Computed values

1. Mg₂Sn₂As₃P [C2, No. 5], Sb(Sn), in the growth that favours it most: r²SCAN+rVV10 with HSE06 band edges formation energy with Fermi level at valence band top (charge +1) 0.19 eV, formation energy with Fermi level at valence band top (charge 0) 1.40 eV, formation energy with Fermi level at valence band top (charge -1) 2.99 eV
2. BaScS₂F [P4/mmm, No. 123], positive charge carriers (holes): HSE06+SOC highest power factor over relaxation time (with a coefficient of at least 100 microvolt per K, 300 K) 4.6 ×10¹⁰ W/(m K² s), highest power factor over relaxation time (with a coefficient of at least 100 microvolt per K, 600 K) 15 ×10¹⁰ W/(m K² s)
3. ScTa2Al4 [I4/mmm], Ti substituting for Ta, 1 in 8: PBEsol substitution energy -0.27 eV
4. Eu(ClO₄)₃ [P6₃/m, No. 176]: r²SCAN shear modulus 16.0 GPa, Young's modulus 40.3 GPa, Poisson ratio 0.26, density 3.44 g/cm³, hydrostatic bulk modulus 24.9 GPa, universal anisotropy index 1.3
5. intermetallic TaCoRuGa [F-43m, No. 216]: r²SCAN+SOC magnetic anisotropy constant -1.10 MJ/m³, magnetic anisotropy energy -0.38 meV per magnetic atom
6. Sc₂Ru₄BCSi₂ [Amm2, No. 38], on the lattice of Sc2Co4BCSi2: r²SCAN density of states within about 0.2 eV of the Fermi level 0.497 states/eV per atom
7. Y5PtBi2 [Pnma], (001) surface, ending in 2 Y over Y: r²SCAN+rVV10 outer atoms move out from slab middle (Y) -0.13 Å
8. ScGe3O6H3 [R3m]: WC (remark: doubtful: it includes the strain energy of another functional's geometry) formation energy -1.39 eV/atom